According to r2SCAN with spin–orbit coupling, Sb2S3 in R-3m (remark: The undoped crystal's own electrons and holes change the coefficient by 10 μV/K or more up to 10¹⁸ per cm³ at 600 K and up to 10¹⁹ at 900 K, and the second set's often at heavier doping and lower temperature too. Those values hang on the gap, and on giving electrons and holes the same relaxation time. r2SCAN usually makes a gap too narrow. HSE06 gives these bands a gap of 0.70 eV) has an intrinsic electrical conductivity in the a direction divided by the relaxation time at room temperature of 0.00019 ×10¹⁸ per Ω m s, an intrinsic electrical conductivity in the a direction divided by the relaxation time at 600 K of 0.072 ×10¹⁸ per Ω m s, an intrinsic electrical conductivity in the a direction divided by the relaxation time at 900 K of 0.69 ×10¹⁸ per Ω m s, an intrinsic σ/τ along c at room temperature of 6.9e-05 ×10¹⁸ per Ω m s, an intrinsic σ/τ along c at 600 K of 0.023 ×10¹⁸ per Ω m s and an intrinsic σ/τ along c at 900 K of 0.21 ×10¹⁸ per Ω m s.
At the vdW-DF-cx level, C5H4Br2OS2 in C2/c (at 1 GPa) shows a computed bandgap of 2.38 eV.
At the hybrid DFT (HSE06) level, Ti3Cu2Ga3 in P-62m (remark: doubtful: it includes the strain energy of another functional's geometry) shows a ΔH_f of -0.29 eV atom⁻¹.
At the r2SCAN+rVV10 with HSE06 band edges level, TiS3 (10-1) contacted by LuIr2 (111) (remark: this method failed a lab check: a barrier's change between two metals on one substrate) shows a Schottky barrier to the conduction band of 0.36 eV and a Schottky barrier to the valence band of 0.73 eV.
At the DFT (r2SCAN) level, LiAu2 in Cmcm shows a mean net atomic charge of Li from Bader analysis of 0.88 e and a mean net atomic charge of Au from Bader analysis of -0.44 e.
At the DFT-PBEsol level, Ti5MnIr6 in P2/m (remark: not the ground state) shows a minimum interatomic distance of 2.618 Å.
At the DFT (r2SCAN) level, Sr2CaYS4 in P2/m shows a shear modulus μ of 43.5 GPa, a Young's modulus E of 107 GPa, a Poisson ratio of 0.23, a theoretical density of 3.68 g/cm3, a bulk modulus of 65.3 GPa and an A_U of 0.64.
At the r2SCAN+U level, Ca2CrF8 in P-1 shows a local magnetic moment on Cr of 1.61 μB.
At the DFT-PBEsol level, a Rh2NiAl4(10-11) slab in R-3m (14.1 Å film) shows a surface energy σ of 2.13 J/m2.
According to DFT-PBEsol, Cu3In in Pm-3m has a lowest zone-center optical phonon frequency (negative if imaginary) of 113.4 1/cm, an e-ph coupling constant of 0.310 and an electron MFP at room temperature of 15.88 nm.
According to hybrid DFT (HSE06), B16C9N13 in P-3 has a computed bandgap of 1.89 eV.
At the DFT (r2SCAN) level, KBiHf2O6 in R3 shows a V/N of 13.9 Å^3/atom.
At the DFT (r2SCAN) level, Tb3Ga8 in Immm shows a ΔH_f of -0.64 eV atom⁻¹.
At the r2SCAN+rVV10 level, Ga3P4 in Cmc2_1 shows a total magnetic moment per atom of 0.00 μB per atom.
According to r2SCAN+rVV10, Na2DyTmTe4 in P2/m (remark: 4f levels left out) has an E_hull of 0.0 meV atom⁻¹, a theoretical density of 6.02 g/cm3 and a formation energy E_f calculated with spin–orbit coupling (SOC) of -1.542 eV atom⁻¹.
At the r2SCAN+rVV10 level, Zr3SSeTe4 in P3m1 (-1% biaxial strain in the (0001) plane) shows a lattice constant a of 3.859 Å, a length of lattice vector c of 19.77 Å, a theoretical density of 5.827 g/cm3, a mean nearest-neighbour distance of 2.776 Å, a shortest S–neighbor distance in the first coordination shell of 2.568 Å and a maximum distance from S to its first-shell neighbors of 2.568 Å.